Crystal & Case & Functional & Lowest optical phonon at the zone centre (negative if imaginary) [cm⁻¹] \\
\hline
gamma-TiCu & -1.5% (110) biaxial strain & DFT-PBEsol & 177.1 \\